Sn₂AgAs₃ in No. 9 by HSE06 with spin–orbit coupling => intrinsic electron or hole concentration at 300 K 1.2e+18 cm^-3, intrinsic electron or hole concentration at 600 K 5.4e+18 cm^-3, intrinsic electron or hole concentration at 900 K 1.5e+19 cm^-3
MgSrBaP₂ in No. 36 by r2SCAN with spin–orbit coupling => intrinsic electron or hole concentration at 900 K 1.3e+16 cm^-3
InSiSe3 in P-31m by HSE06 with spin–orbit coupling => intrinsic electron or hole concentration at 900 K 2.3e+15 cm^-3
ordered AlSb₀.₅P₀.₅ in No. 115 by r2SCAN with spin–orbit coupling (remark: The undoped crystal's own electrons and holes change the coefficient by 10 μV/K or more up to 10¹⁸ per cm³ at 900 K, and the second set's often at heavier doping and lower temperature too. Those values hang on the gap, and on giving electrons and holes the same relaxation time. r2SCAN usually makes a gap too narrow. HSE06 gives these bands a gap of 1.05 eV) => intrinsic electron or hole concentration at 600 K 1e+16 cm^-3, intrinsic electron or hole concentration at 900 K 3.1e+17 cm^-3